Formula, Space group, Case, Theory, Sn Mössbauer isomer shift with respect to CaSnO₃ or SnO₂ [mm/s], Quadrupole splitting ΔEQ of Sn [mm/s], Vzz(Sn) [×10²¹ V/m²], Asymmetry parameter of the electric field gradient at Sn
YRh₄CuSn₂, "R3̄m, #166", 119Sn Mössbauer spectroscopy, r2SCAN, 1.41, -0.58, 6.95, 0.00
CoSc2SnO6, R3, 119Sn Mössbauer spectrum, r2SCAN, 0.23, -0.23, 2.73, 0.00
YSn, "Cmcm, #63", 119Sn Mössbauer spectroscopy, r2SCAN, 1.90, 1.32, -15.8, 0.20
NbNi₁₄Sn, "P4/mmm, #123", 119Sn Mössbauer spectroscopy, r2SCAN, 1.20, -0.12, 1.40, 0.66
Ca₂PbSnTe₄, "P4/mmm, #123", 119Sn Mössbauer spectroscopy, r²SCAN+rVV10, 3.59, -0.08, 0.94, 0.00
TbCoSn, "Pnma, #62", 119Sn Mössbauer spectroscopy, r2SCAN, 1.63, -0.45, 5.07, 0.65
Ti₄Sn(PO₄)₆, "R3̄, #148", 119Sn Mössbauer spectroscopy, r2SCAN, 4.53, 0.80, -9.60, 0.00
Na₁₀SrSn₁₂, "I4̄3m, #217", 119Sn Mössbauer spectroscopy, r2SCAN, 2.28, 0.85, -9.48, 0.72